Computed values

compound	symmetry	method	unit cell volume (18 atoms) [Å³]
Sc6As2S	C2/m, no. 12	PET-OMat-S (machine-learned potential)	369.5